Computed values

1. CaGa₂O₆Si (C2, no. 5): DFT-r2SCAN theoretical minimum direct band gap 4.28 eV